Calculated properties

* hR24-tungsten triboride: r2SCAN meta-GGA computed fundamental gap including spin–orbit effects 0.00 eV
* YSc6GaN8 [Pmm2], neutral Sc vacancy (site 3 of 6), 32-atom cell: r2SCAN meta-GGA (remark: doubtful: the moment doesn't fit the electron count, so bands are partly filled on this k-mesh) net μ_spin per cell 2.672 μB, largest on-site spin moment 0.418 μB
* Li3RhO4 [Cmmm], -1% biaxial strain in the (010) plane: r2SCAN meta-GGA mean atomic volume 9 A^3/atom
* KMoF6 [Immm]: r2SCAN+U hole eff. mass (c direction) 41 m_e
* AgSb(SO4)2 [R-3], holes: r2SCAN + SOC peak thermoelectric power factor per relaxation time at 300 K 26 ×10¹⁰ W/(m K² s), peak thermoelectric power factor per relaxation time at 600 K 25 ×10¹⁰ W/(m K² s), peak thermoelectric power factor per relaxation time at 900 K 21 ×10¹⁰ W/(m K² s)
* Sc2Co3Al9 [Cmcm]: r2SCAN meta-GGA mean imaginary part of the interband dielectric function from 800 to 2500 nm 21
* TaNbSi2N6 [C2/c]: r2SCAN meta-GGA density 5.93 g/cc, energy relative to competing phases 95 meV atom⁻¹
* In4NAs3 [Pmm2]: r2SCAN meta-GGA a 4.113 Å, lattice constant b 8.328 Å, unit-cell parameter c 5.754 Å, density 5.881 g/cc, nearest-neighbor distance averaged over all atoms 2.411 Å, mean As–neighbor distance (4 nearest neighbors) 2.623 Å